Simulation summary

| crystal | symmetry | method | result |
|---|---|---|---|
| CaMgIn | P4/nmm | r²SCAN+SOC | N(E) within ~0.2 eV of E_F 0.409 states/eV per atom |
| Ti5NbC5 | C2/m | r2SCAN | volumetric mass density 5.25 g/cc; signed distance to the hull of all other phases (positive above) 32 meV atom⁻¹; E_coh 7.08 eV per atom; D(E_F) 0.34 per eV per atom |